Calculated properties

Within r²SCAN+U, WLuSr2O6 (C2/m) is found to have a largest spin moment within a sphere of 0.42 μB. Within r²SCAN+rVV10, Am2Cs5S4AtCl8 (Immm) is found to have a largest spin moment within a sphere of 5.56 μB.